DFT results

r2SCAN gives ordered In0.25Ga0.75N (Cm) a modulus of elasticity in shear of 92 GPa and an E of 235 GPa. r2SCAN predicts that CaRuAl4Si2 (P4/mmm) has a modulus of elasticity in shear of 56.6 GPa, an E of 142 GPa, a Poisson ratio (ν) of 0.26, a density ρ of 3.56 g/cm^3, a bulk modulus under hydrostatic loading of 97.3 GPa and an elastic anisotropy index Aᵁ of 0.11. r2SCAN predicts that Tm3As2S3 (I4/mmm) has a modulus of elasticity in shear of 54 GPa and an E of 134 GPa. r2SCAN predicts that Y3Mg3CuZn2 (P-62m) has a modulus of elasticity in shear of 31.6 GPa, an E of 80.7 GPa, a Poisson ratio (ν) of 0.28, a density ρ of 4.43 g/cm^3, a bulk modulus under hydrostatic loading of 60.6 GPa and an elastic anisotropy index Aᵁ of 1.8. r2SCAN gives Sc4Co2Sn5 (P2/m) a modulus of elasticity in shear of 46.7 GPa, an E of 117 GPa, a Poisson ratio (ν) of 0.25, a density ρ of 6.55 g/cm^3, a bulk modulus under hydrostatic loading of 76.8 GPa and an elastic anisotropy index Aᵁ of 0.07. r2SCAN gives Sc2MnSi (Amm2) a modulus of elasticity in shear of 42.9 GPa, an E of 108 GPa, a Poisson ratio (ν) of 0.26, a density ρ of 3.82 g/cm^3, a bulk modulus under hydrostatic loading of 68.2 GPa and an elastic anisotropy index Aᵁ of 3.4. r2SCAN gives ThTl3 (Pm-3m) a modulus of elasticity in shear of 26.3 GPa, an E of 69.7 GPa, a Poisson ratio (ν) of 0.32, a density ρ of 12.6 g/cm^3, a bulk modulus under hydrostatic loading of 65.9 GPa and an elastic anisotropy index Aᵁ of 0.34. Experiment gives ThTl3 (Pm-3m) a density of 13.11 g/cm³ (L12, 298 K, X-ray powder diffraction). r2SCAN gives Ca2RhIr4B4 (Fmmm) a modulus of elasticity in shear of 104 GPa, an E of 264 GPa, a Poisson ratio (ν) of 0.27, a density ρ of 10.9 g/cm^3, a bulk modulus under hydrostatic loading of 185 GPa and an elastic anisotropy index Aᵁ of 0.33. r2SCAN gives Al2GeS (I-42d) a modulus of elasticity in shear of 38 GPa and an E of 97 GPa. r2SCAN gives K2SiS4 (P-1) a modulus of elasticity in shear of 10 GPa and an E of 25 GPa. r2SCAN gives ScAl2 (P6/mmm) a modulus of elasticity in shear of 75 GPa and an E of 176 GPa. r2SCAN predicts that Na3Ga(HPO4)(PO4)(OH) (C2/m) has a modulus of elasticity in shear of 32.3 GPa, an E of 83.0 GPa, a Poisson ratio (ν) of 0.29, a density ρ of 3.00 g/cm^3, a bulk modulus under hydrostatic loading of 63.4 GPa and an elastic anisotropy index Aᵁ of 0.38. r2SCAN predicts that HoH2 (Fm-3m) has a modulus of elasticity in shear of 61.1 GPa, an E of 150 GPa, a Poisson ratio (ν) of 0.23, a density ρ of 8.17 g/cm^3, a bulk modulus under hydrostatic loading of 91.1 GPa and an elastic anisotropy index Aᵁ of 0.53. In the lab, it shows a density of 8.04 g/cm³ (fluorite). r2SCAN+U+rVV10 predicts that Tl3FeI5 (Ibam) has a modulus of elasticity in shear of 9 GPa and an E of 22 GPa. r2SCAN gives Ba3In2 (C2/c) a modulus of elasticity in shear of 9.4 GPa, an E of 24.5 GPa, a Poisson ratio (ν) of 0.31, a density ρ of 5.06 g/cm^3, a bulk modulus under hydrostatic loading of 21.2 GPa and an elastic anisotropy index Aᵁ of 1.8. r2SCAN+rVV10 gives ordered Ba0.8Sr0.2Te (R-3m) a modulus of elasticity in shear of 19.3 GPa, an E of 48.5 GPa, a Poisson ratio (ν) of 0.26, a density ρ of 5.05 g/cm^3, a bulk modulus under hydrostatic loading of 33.1 GPa and an elastic anisotropy index Aᵁ of 1.5.